First-principles data

| crystal | space group | system | method | result |
|---|---|---|---|---|
| antifluorite Na₂Se | - | at the r2SCAN+rVV10 geometry | evGW0 | theoretical smallest direct band-gap energy E_g,dir 4.49 eV |
| Au₂O₄Zn | I4₁/amd | at 300 kelvin | r2SCAN | lattice contribution to the thermal conductivity parallel to a 13 W/mK; b-axis lattice thermal conductivity 13 W/mK; κ_L along c 1.8 W/mK |